BeIn$_{2}$S$_{4}$ (Pc) by HSE06 => calculated band gap 2.88 eV
Pd3Sn on Ge(001) by r2SCAN with HSE06 band edges (remark: this method failed its lab check) => n-type SBH 0.57 eV, p-type SBH 0.08 eV
Cs2HgMnCl6 (Fm-3m) by r2SCAN+U+rVV10 => electron density-of-states effective mass 0.31 m_e, conduction band effective density of states N$_{c}$ at room temperature 4.3e+18 cm⁻³, energy distance to the next-lowest conduction band with the same spin orientation 1.41 eV, hole effective mass 0.59 m_e, density of states effective mass of holes 1.4 m_e, effective density of states for holes at room temperature 4e+19 cm⁻³
Cu$_{2}$Al$_{3}$ (P$\bar{3}$m1) by r2SCAN => electron–phonon mass-enhancement parameter λ 0.23, share of the total EPC constant due to the three lowest-frequency phonon branches 31 %, T$_{c}$ 0.00 K, superconducting Tc from anisotropic theory 0.00 K, electronic heat capacity coefficient renormalised by electron-phonon coupling 2.8 mJ/(K² mol of formula units), total density of states at E$_{F}$ (spin up + spin down) 0.19 per eV per atom
HfTiBr3Cl3 (P31m), 1 + 1 superlattice by EV93 => electronic DOS in a window of about ±0.4 eV centered on the Fermi energy 0.455 states/eV per atom
film of rhombohedral double perovskite Ba$_{2}$BiSbO$_{6}$(0001) on orthorhombic Cu$_{2}$CdGeS$_{4}$(110) by r2SCAN+rVV10 with HSE06 band edges => VBO (Ba$_{2}$BiSbO$_{6}$ relative to Cu$_{2}$CdGeS$_{4}$) -0.48 eV
Y4NiRh2 (R-3m) by r2SCAN => reflectance at 450 nm 38 %, reflectance at 550 nm 49 %, reflectance at 633 nm 54 %, reflectance at 650 nm 54 %
Y2Hf2O5Se2 (I4/mmm), Mg on Y's site by DD-RSH-CAM (remark: further charges may be stable) => (0/1−) defect level above the top of the valence band 0.04 eV, (0/1−) defect level below the bottom of the conduction band 3.57 eV
Ti$_{2}$Ir$_{3}$In$_{2}$ (R$\bar{3}$m) by r2SCAN => second-order elastic constant C$_{11}$ 281 GPa, second-order elastic constant C$_{12}$ 121 GPa, second-order elastic constant C$_{13}$ 127 GPa, second-order elastic constant C$_{33}$ 240 GPa, second-order elastic constant C$_{44}$ 69.6 GPa, second-order elastic constant C$_{14}$ 8.3 GPa
NbGaF$_{6}$ (P312), +1.6% (0001) biaxial strain by PBEsol => calculated band gap 3.24 eV
Cr$_{2}$Fe (Fmmm) by r2SCAN => ΔE$_{f}$ 0.23 eV atom⁻¹
FeZn5 (Cm) by r2SCAN => average Bader charge of Fe 0.08 e, average Bader charge of Zn -0.02 e
W$_{8}$Mn (I4/mmm) by r2SCAN => net magnetic moment μ 0.25 Bohr magnetons per atom
RbOH·H$_{2}$O (Cmc2$_{1}$) by r2SCAN => K/G 2.24, speed of sound (longitudinal) 3.70 km/s, shear sound velocity 1.96 km/s, Debye sound velocity v$_{D}$ 2.19 km/s, Debye characteristic temperature 289 K, amorphous limit of the lattice thermal conductivity 0.83 W m-1 K-1
rubidium hexafluorobromate (R$\bar{3}$m), same cell size and shape as CsBrF$_{6}$ by HSE06 => calculated min. direct gap 5.195 eV
SrSnO3 (Imma), electrons by HSE06+SOC => thermopower at 600 K for a doping level of 1e+18 cm⁻³ -435 μV K⁻¹, thermopower at 600 K for a doping level of 1e+19 cm⁻³ -242 μV K⁻¹, thermopower at 600 K for a doping level of 1e+20 cm⁻³ -86 μV K⁻¹